Calculated properties

Pd3Ag2Al [C2/m], neutral Vac_Ag center (site 3 of 3), 36-atom cell, from the pure elements / PET-MAD-S 1.6 (machine-learned potential) / formation energy E_f 1.26 eV
HfIr6Si4 [P-6m2], neutral Vac_Ir center (11-fold site), 33-atom cell, from the pure elements / DFT-PBEsol / formation energy E_f 1.38 eV
Yb4Bi3 [I-43d], neutral Yb_Bi center, 28-atom cell, Yb-rich / DFT (r2SCAN) / formation energy E_f 1.29 eV
Hf2GeSb [P6_3/mmc], neutral Ge_Hf center, 32-atom cell, from the pure elements / hybrid DFT (HSE06) (remark: doubtful: it includes the strain energy of another functional's geometry) / formation energy E_f 3.42 eV